Computed values

Ca4SiN4 in P21/c, interstitial Ca by HSE06 (remark: further charges may be stable) -> ε(2+/+) − E_v 2.33 eV, E_c − ε(2+/+) 0.13 eV, ε(+/0) − E_v 2.43 eV, E_c − ε(+/0) 0.03 eV